[harmonic phonons (r2SCAN+U, with PBEsol+U's Born charges)] TiNi2Li2O5 [P-1, No. 2]: average vibrational frequency from r2SCAN with a Hubbard U correction = 357 cm-1, upper limit of the r²SCAN+U phonon spectrum = 694 cm-1, vibrational zero-point energy at the r2SCAN+U level = 66.4 meV/atom, harmonic lattice specific heat at T = 298 K at the r²SCAN+U level = 193 J/(mol K)
[PBEsol, quasi-harmonic to first order, at constant pressure] Hf2NbB4N [P63/mmc]: PBEsol specific heat at constant pressure at 300 K = 136.8 J/(mol K)
[PET-OMat, harmonic (on a structure that the potential relaxed and DFT didn't)] Co2LaH6 [P6/mmm, No. 191], element: H: MLIP ratio of the top to the bottom of the first phonon gap (1 if gapless) = 2.28, zero-point energy from a machine-learned potential = 146.8 meV/atom, vibrational entropy at 298 K from a machine-learning potential = 115.2 J/(mol K), MLIP harmonic C_V(298 K) = 98.1 J/(mol K), MLIP-predicted mean hydrogen phonon frequency = 1104 cm-1, 1D u_rms (H, 298 K, ML potential) = 0.143 Å
[harmonic phonons (r2SCAN+U, with PBE+U's Born charges)] MnB2O4 [I-4, No. 82]: ratio of upper to lower edge of the lowest phonon band gap (r2SCAN+U, 1 if no gap) = 1, vibrational zero-point energy at the r2SCAN+U level = 109.9 meV/atom, phonon entropy at 298 K calculated with r²SCAN+U = 79.8 J/(mol K), harmonic lattice specific heat at T = 298 K at the r²SCAN+U level = 95.9 J/(mol K)
[a learned potential, harmonic, at constant volume, on a structure that the potential relaxed and DFT didn't] InMg2Sc3 [P-3m1, No. 164], element: Mg: MLIP harmonic C_V(298 K) = 139.8 J/(mol K)
[PBEsol, harmonic] LaC6 [P63/mmc, No. 194]: top-to-bottom frequency ratio of the lowest-lying gap in the PBEsol phonon spectrum (1 when there is no gap) = 1, phonon zero-point energy (ZPE) with the PBEsol functional = 140.1 meV/atom, harmonic lattice entropy at 298 K from PBEsol phonons = 81.2 J/(mol K)
[r2SCAN+rVV10, harmonic] AgRb3Cs2Sb2 [R-3m, No. 166], element: Rb: first phonon band gap edge ratio from r2SCAN (upper/lower, 1 when there is no gap) = 1.23, zero-point energy (r2SCAN) = 12.3 meV/atom, r2SCAN vibrational entropy at 298 K = 455.2 J/(mol K), average vibrational frequency of Rb (r2SCAN) = 62 cm-1, average force constant of the Rb atoms from the r2SCAN meta-GGA = 23 N/m, square root of the one-axis MSD of rubidium atoms at 0 K calculated with the r²SCAN functional = 0.0636 Å
[PBEsol, harmonic, at constant volume] Tb2GeTe [R-3m, No. 166]: PBEsol harmonic phonon heat capacity C_V at 298 K = 96.8 J/(mol K)